Computed values

crystal, space group, case, functional, remark, result
cubic BaF2, -, Li_i center, r²SCAN with HSE06 band edges, further charges may be stable, (1+/0) thermodynamic transition level above the valence band edge 7.73 eV; (1+/0) thermodynamic transition level below the conduction band edge 1.03 eV
LiSrBi, "Pnma, #62", -, r²SCAN+rVV10, -, n-type DOS effective mass 0.72 m_0; NC (300 K) 1.5e+19 cm⁻³; gap to the next-higher conduction band 0.00 eV; mh 0.28 m_0; hole DOS mass mdh 0.38 m_0; hole effective density of states (Nv) at 300 K 5.9e+18 cm⁻³
Sc3Ru2Zn, P4/mmm, -, PET-OMat-S (machine-learned potential), without LO-TO splitting, highest phonon wavenumber at q = 0 (without LO–TO splitting) 276 cm^-1
Mg2SnVO6, "P1, #1", -, r²SCAN+U, -, number of electrons in occupied 2p states per O atom 5.2; occupied O 2p band center relative to the valence band maximum -3.41 eV
GdCrIrO6, P-31c, -, r²SCAN+U, -, atomic volume 12.3 Å³ per atom
Ti6N, "P-31m, #162", +1% equibiaxial strain in (0001), PET-OMat-S (machine-learned potential), -, minimum optical phonon frequency ω_min at the Γ point (imaginary modes negative) 164.6 cm^-1
Pd12CuGa3, "P4/mmm, #123", -, DFT (r2SCAN), -, absorption cross section per unit volume of a small sphere in water from 400 to 700 nm 16 μm²/μm³; absorption cross section per unit volume of a small sphere in water from 700 to 1350 nm 4.5 μm²/μm³
Na3TaSe4, "I-42m, #121", -, DSH, -, calculated min. direct gap 4.565 eV